Within r²SCAN+rVV10, BaMo3Te3 [P63/m] is found to have a cell volume V (14 atoms) of 363.2 Å³.
Within PBE, paraelectric TaLiO3 is found to have a unit cell volume (hexagonal axes) of 327.0 Å³, a number of formula units Z of 6 and a volume per atom of 10.90 Å³.
HfAs [Cmcm, no. 63] was studied in PET-MAD-S 1.6 (machine-learned potential), where its volume of the conventional unit cell equals 463.9 Å³ and its number of formula units Z equals 12.
Within r2SCAN, WNbTa6C4N4 [Fmm2, no. 42] is found to have a conventional cell volume of 703.5 Å³, a number of formula units Z of 4 and a volume per atom of 10.99 Å³.
WTaS3Se [P3m1, no. 156] was studied in HSE06+D3(BJ), where its conventional cell volume equals 216.3 Å³, its number of atoms in the cell equals 12 and its volume per atom equals 18.02 Å³.
Within r2SCAN, YbPO4 [Cmcm, no. 63] is found to have a volume of the conventional unit cell (24 atoms) of 312.2 Å³ and a volume per atom of 13.01 Å³.
In2Ir3Zr2 [R-3m, no. 166] was studied in HSE06, where its unit cell volume (hexagonal axes) equals 397.1 Å³ and its number of formula units Z equals 3.
Within r2SCAN, Ti2SrBaO6 [P4/mmm, no. 123] is found to have a unit cell volume (10 atoms) of 123.8 Å³.
Within r2SCAN, Cs2BeTi3O8 [P-4m2] is found to have a cell volume (14 atoms) of 272.6 Å³.
Within vdW-DF-cx, Ta2Se [P4/nmm, no. 129] is found to have a unit-cell volume (Z = 2) of 110.9 Å³ and a volume per atom of 18.49 Å³.
Nb2Hf [P-6m2, no. 187] was studied in MACE-MPA-0 (machine-learned potential), where its conventional cell volume (3 atoms) equals 58.32 Å³.
Within HISS, InIrF6 [R-3m, no. 166] is found to have a cell volume V (hexagonal axes) of 489.6 Å³ and a number of atoms in the cell of 24.
Within PET-OMat-S (machine-learned potential), Ti3WO8 [Cmmm, no. 65] is found to have a cell volume of 267.0 Å³ and a number of formula units Z of 2.
Within r2SCAN, Na2As2Se3S [P1] is found to have a volume of the conventional unit cell (8 atoms) of 207.5 Å³.
Within r2SCAN, Co2Si [Pnma] is found to have a unit cell volume (Z = 4) of 125.3 Å³.
CdZn2S3 [Cc] was studied in r2SCAN, where its cell volume V (24 atoms) equals 511.9 Å³.
Mg3InB4 [P-6m2] was studied in r2SCAN, where its cell volume (8 atoms) equals 100.6 Å³ and its volume per atom equals 12.57 Å³.
Within WC, InAgLaSr [F-43m, no. 216] is found to have a conventional cell volume of 465.7 Å³ and a number of atoms in the cell of 16.
Within LDA, CdZnMg4O6 [C2/m, no. 12] is found to have a volume of the conventional unit cell of 233.4 Å³ and a number of atoms in the cell of 24.
CrOBr [Pmmn, no. 59] was studied in r²SCAN+rVV10, where its conventional cell volume equals 103.9 Å³ and its number of formula units Z equals 2.
CoBr2 [P-3m1] was studied in vdW-DF2, where its unit cell volume (Z = 1) equals 81.36 Å³ and its volume per atom equals 27.12 Å³.
AgPt4Pd4 [I4/mmm, no. 139] was studied in HSE12s, where its unit cell volume equals 273.3 Å³ and its number of formula units Z equals 2.
Within PET-MAD-S 1.6 (machine-learned potential), ordered Hf1.5Zr1.5In4 [Amm2, no. 38] is found to have a volume of the conventional unit cell (28 atoms) of 655.7 Å³.
Ga2InAuLa [Imm2, no. 44] was studied in PBEsol+D3, where its cell volume (10 atoms) equals 211.0 Å³.
Ca4Sr2TeSe5 [C2, no. 5] was studied in MS0, where its unit cell volume (Z = 2) equals 702.0 Å³.
InS [P63/mmc, no. 194] was studied in PBE+D3(BJ), where its conventional cell volume equals 211.3 Å³ and its number of formula units Z equals 4.
CaTe [F-43m, no. 216] was studied in PBEsol, where its unit cell volume equals 345.1 Å³, its number of formula units Z equals 4 and its volume per atom equals 43.14 Å³.
Within SG4, Ir2P3N [P21, no. 4] is found to have a cell volume V of 163.0 Å³ and a number of atoms in the cell of 12.
Within PBE, VP2 [C2/m] is found to have a cell volume of 165.1 Å³ and a number of formula units Z of 4.
Na2Li2BaSr3H12 [P-4m2] was studied in SevenNet-l3i5 (machine-learned potential), where its volume of the conventional unit cell equals 256.0 Å³ and its number of atoms in the cell equals 20.
BaNiZn11 [C2/m] was studied in r2SCAN, where its cell volume (26 atoms) equals 419.9 Å³.
OsInBi2O7 [Amm2, no. 38] was studied in r2SCAN, where its unit cell volume (Z = 2) equals 297.0 Å³.